Calculated properties

In experiments on In0.5Ga0.5P (alloy, F-43m), the electron mobility is 3000 cm²/(V s) (2e+15 carriers per cm³, 300 K, n-type, undoped), the electron mobility is 3000 cm²/(V s) (2e+15 carriers per cm³, 300 K, undoped, n-type) and the hole mobility is 40 cm²/(V s) (1e+18 carriers per cm³, 300 K, p-type, Zn-doped). With PBEsol on HSE06 bands with spin–orbit coupling, we obtain for ordered In0.5Ga0.5P (P3m1) a mean mobility of electrons over crystal directions at room temperature of 2278 cm²/Vs, a basal-plane electron mobility at room temperature of 2504 cm²/Vs, a μe,∥c (300 K) of 1826 cm²/Vs, a longitudinal electron mobility (parallel to stress, 300 K) of 2504 cm²/Vs, an electron mobility μe at room temperature averaged over directions normal to the stress axis of 2165 cm²/Vs and a μh (300 K, directional average) of 176.0 cm²/Vs.

With PBEsol on HSE06 bands with spin–orbit coupling, we obtain for ZrAuIn (F-43m) (-2.25% biaxial strain in the (111) plane) a mean mobility of electrons over crystal directions at room temperature of 519.5 cm²/Vs, a mean mobility of electrons parallel to the strained plane at room temperature of 491.6 cm²/Vs, an out-of-plane component of the electron mobility μn under in-plane strain (300 K) of 575.4 cm²/Vs, a μh (300 K, directional average) of 202.6 cm²/Vs and a mean mobility of holes parallel to the strained plane at room temperature of 268.6 cm²/Vs.

Calculations on AlBP2 (R3m) (+3.6% shear strain between [1-100] and [0001]) with PBEsol on HSE06 bands with spin–orbit coupling (remark: doubtful) yield a mean mobility of electrons over crystal directions at room temperature of 635.7 cm²/Vs and a μh (300 K, directional average) of 326.0 cm²/Vs.

Measurements on GaInO4Zn (amorphous) find an electron mobility of 10 cm²/(V s) (Hall mobility, low-quality film (low laser fluence), annealed at 400 C). With PBEsol on HSE06 bands with spin–orbit coupling, we obtain for GaInO4Zn (R3m) (-1% biaxial strain in the (11-20) plane) a mean mobility of electrons over crystal directions at room temperature of 323.6 cm²/Vs, a mean mobility of electrons parallel to the strained plane at room temperature of 311.1 cm²/Vs and an out-of-plane component of the electron mobility μn under in-plane strain (300 K) of 348.5 cm²/Vs.